[r2SCAN] orthorhombic Pd₅Te (#65): cell volume (Z = 2) = 191.9 Å³, volume per atom = 15.99 Å³
[PET-OMat-S (machine-learned potential)] cubic Hf₃ZrCo₄Ni₄Zn₄ (#215): cell volume = 221.1 Å³, number of atoms in the cell = 16
[r2SCAN] orthorhombic Rb₂ZnTe₂ (#72): cell volume = 782.0 Å³, number of atoms in the cell = 20
[r²SCAN+rVV10] tetragonal U₃Si: cell volume (Z = 4) = 300.6 Å³